We ran r2SCAN+rVV10 on CsNaGe2Cl6 (C2/c) and found that its formation energy per atom is -1.5 eV per atom.

We ran r2SCAN with HSE06 band edges on Ru vacancy in Hf2RuPdBi2 (I-42d) (in the growth that favours it most) and found that its defect formation energy at the valence band maximum (q = +2) is 0.27 eV, its defect formation energy at the valence band maximum (q = +1) is 0.81 eV and its defect formation energy at the valence band maximum (q = 0) is 1.35 eV.

We ran r²SCAN on Ga$_{2}$ZnAg$_{6}$ (C2/m) and found that its reflectance at 450 nm is 68 %, its reflectance at 550 nm is 74 %, its reflectance at 633 nm is 79 % and its reflectance at 650 nm is 79 %.

When KMnCO$_{3}$F (P$\bar{6}$c2) is calculated with r2SCAN+U, the electric field gradient (EFG) V$_{zz}$ at potassium nuclei is -2.22 ×10²¹ V/m², the EFG asymmetry parameter η at the K site is 0.00, the K quadrupolar coupling constant C$_{Q}$ (absolute value) is 3.24 MHz, the frequency of the uppermost K NQR line is 1.62 MHz, the electric field gradient (EFG) V$_{zz}$ at manganese nuclei is -0.65 ×10²¹ V/m² and the EFG asymmetry parameter η at the Mn site is 0.01.

We ran r²SCAN on IrMg$_{3}$O$_{6}$ (R$\bar{3}$) and found that its nearest-neighbour Ir–O distance is 1.92 Å and its nearest-neighbour Mg–O distance is 2.02 Å.

We ran r²SCAN on VAg$_{2}$I$_{3}$O$_{11}$ (Pbca) and found that its volume is 14 Å³ per atom.

We ran HSE on In$_{2}$Ir$_{2}$B (Immm) (at 1.5 GPa) and found that its lowest zone-centre optic mode frequency (negative when imaginary) is 82.91 cm^-1.

When TiHfS$_{4}$ (P$\bar{3}$m1) (4 + 4 superlattice) is calculated with r2SCAN+D3(BJ), the volume is 21 Å³ per atom.